First-principles data

## BiUTe in P4/nmm
r²SCAN+rVV10 results
calculated band gap: 0.00 eV

## RbUCl4 in C2/c
HSE06 results
calculated band gap: 0.89 eV

## C5H11Cl2O3V in P-1
r²SCAN+rVV10 results
calculated band gap: 2.31 eV

## MgIrAuIn in P4mm
r2SCAN results
calculated band gap: 0.00 eV

## Ag2AlAsS4 in P1
HSE06 results
calculated band gap: 2.35 eV

## C5H9NO6S in P-1, +3% uniaxial deformation along [001], cell otherwise fixed
DD-r²SCANH results
calculated band gap: 6.99 eV

## In3Al3AsN4Sb in Cm
PBEsol results
calculated band gap: 0.00 eV

## RhPd4Zn5 in P4/mmm, uniaxial strain ε = +3% along [001]
PBEsol+DMFT results
calculated band gap: 0.00 eV

## Pb2Mg(BO3)2 in C2/m
r2SCAN results
calculated band gap: 3.12 eV

## BaHSeI in P63mc
LAK results
calculated band gap: 3.64 eV

## ordered In0.6Al0.4Sb in R3m
HSE06 results
calculated band gap: 0.88 eV

## C9H15NO7 in Cc
HSE06 results
calculated band gap: 6.50 eV

## Gd2Mn2Si5Ge in Amm2
PBEsol+SOC results
calculated band gap: 0.00 eV

## Co2(SeO3)F2 in Pnma
HSE06 results
calculated band gap: 4.85 eV

## K2S2O6 in P321
HSE06 results
calculated band gap: 7.01 eV

## AcIBr2 in Cmcm
HSE06 results
calculated band gap: 3.80 eV